Within DFT-r2SCAN, Sc6Au5Zn intermetallic [Cmmm] is found to have a Bader volume averaged over Sc sites of 11.2 Å³, a Bader volume averaged over Au sites of 28.7 Å³ and a Bader volume averaged over Zn sites of 20.7 Å³.